DFT results

According to r2SCAN meta-GGA, VPuTlO6 [C2] has a ΔE_hull of 38 meV atom⁻¹, a cohesive energy of the solid of 5.36 eV per atom, a theoretical density of 6.01 g/cm³ and an energy of formation including the spin-orbit interaction of -2.371 eV per atom.
According to r2SCAN meta-GGA, Fr3CoH6 [Fm-3m] has a ΔE_hull of 0.0 meV atom⁻¹, a theoretical density of 6.43 g/cm³ and an energy of formation including the spin-orbit interaction of -0.217 eV per atom.
According to r²SCAN+U, Mn5Mg4Te3O18 [C2/c] has a ΔE_hull of 44 meV atom⁻¹, a theoretical density of 4.85 g/cm³ and an energy of formation including the spin-orbit interaction of -2.033 eV per atom.
According to r²SCAN+U, PuCeCl6 [P-6] has a ΔE_hull of 1 meV atom⁻¹ and a theoretical density of 4.76 g/cm³.
According to r2SCAN meta-GGA, MgAs2O4 [P4_2/mbc] has a ΔE_hull of 0.0 meV atom⁻¹, a cohesive energy of the solid of 4.51 eV per atom and a theoretical density of 4.04 g/cm³.
At the r²SCAN+rVV10 level, BeAgKCl4 [P2_1/m] shows a ΔE_hull of 12 meV atom⁻¹, a cohesive energy of the solid of 3.49 eV per atom and a theoretical density of 3.08 g/cm³.
At the r²SCAN+rVV10 level, Re4AgO8F13 [C2] shows a ΔE_hull of 0.0 meV atom⁻¹, a cohesive energy of the solid of 4.77 eV per atom, a theoretical density of 5.99 g/cm³ and an energy of formation including the spin-orbit interaction of -2.082 eV per atom.
According to r2SCAN meta-GGA, KAl2O6P [C2/c] has a ΔE_hull of 52 meV atom⁻¹, a cohesive energy of the solid of 5.71 eV per atom and a theoretical density of 2.91 g/cm³.
According to r²SCAN+rVV10, C8H8N6O3 [P-1] has a ΔE_hull of 353 meV atom⁻¹, a cohesive energy of the solid of 4.82 eV per atom and a theoretical density of 1.71 g/cm³.
According to r²SCAN+U, LaCuNb2O7Cl [Pbam] has a ΔE_hull of 31 meV atom⁻¹ and a theoretical density of 5.01 g/cm³.
At the r²SCAN+rVV10 level, Ac2CeK3S6 [C2/m] shows a ΔE_hull of 4 meV atom⁻¹, a cohesive energy of the solid of 4.94 eV per atom, a theoretical density of 4.20 g/cm³ and an energy of formation including the spin-orbit interaction of -2.170 eV per atom.
According to r²SCAN+rVV10, ThAgCsTe3 [Cmcm] has a ΔE_hull of 0.0 meV atom⁻¹, a cohesive energy of the solid of 4.18 eV per atom, a theoretical density of 6.44 g/cm³ and an energy of formation including the spin-orbit interaction of -1.209 eV per atom.
According to r2SCAN meta-GGA, Zn2P2S7 [C2] has a ΔE_hull of 9 meV atom⁻¹, a cohesive energy of the solid of 3.26 eV per atom and a theoretical density of 2.90 g/cm³.
At the r²SCAN+rVV10 level, C4H4CuN4O6 [Pmna] shows a ΔE_hull of 595 meV atom⁻¹, a cohesive energy of the solid of 4.46 eV per atom and a theoretical density of 2.28 g/cm³.
At the r2SCAN meta-GGA level, Pa2Y5O12 [C2/m] shows a ΔE_hull of 240 meV atom⁻¹, a cohesive energy of the solid of 7.23 eV per atom, a theoretical density of 6.42 g/cm³ and an energy of formation including the spin-orbit interaction of -3.689 eV per atom.
According to r²SCAN+rVV10, C10H6Cl3NO2S [P-1] has a ΔE_hull of 317 meV atom⁻¹, a cohesive energy of the solid of 4.88 eV per atom and a theoretical density of 1.84 g/cm³.
According to r2SCAN meta-GGA, VCr3AlSe8 [R3m] has a ΔE_hull of 18 meV atom⁻¹, a cohesive energy of the solid of 3.87 eV per atom and a theoretical density of 5.13 g/cm³.
At the r2SCAN meta-GGA level, AgMgP [F-43m] shows a ΔE_hull of 73 meV atom⁻¹, a cohesive energy of the solid of 3.06 eV per atom and a theoretical density of 4.77 g/cm³.
According to r²SCAN+rVV10, HgCuRb2Cl6 [I4/mmm] has a ΔE_hull of 14 meV atom⁻¹, a cohesive energy of the solid of 2.89 eV per atom, a theoretical density of 4.03 g/cm³ and an energy of formation including the spin-orbit interaction of -1.447 eV per atom.
At the r²SCAN+U level, Co3GdBa4O12 [Cm] shows a ΔE_hull of 21 meV atom⁻¹ and a theoretical density of 6.52 g/cm³.
According to r²SCAN+rVV10, TlCs2Sb [Imm2] has a ΔE_hull of 0.0 meV atom⁻¹, a cohesive energy of the solid of 2.17 eV per atom, a theoretical density of 5.60 g/cm³ and an energy of formation including the spin-orbit interaction of -0.512 eV per atom.
According to r2SCAN meta-GGA, CaSrO2 [P4/mmm] has a ΔE_hull of 54 meV atom⁻¹, a cohesive energy of the solid of 5.43 eV per atom and a theoretical density of 4.25 g/cm³.
According to r²SCAN+U+rVV10, Na2WCl6 [P21/c] has a ΔE_hull of 0.0 meV atom⁻¹ and a theoretical density of 3.47 g/cm³.
According to r2SCAN meta-GGA, Lu2MoO6 [I-42m] has a ΔE_hull of 63 meV atom⁻¹, a cohesive energy of the solid of 6.58 eV per atom and a theoretical density of 7.42 g/cm³.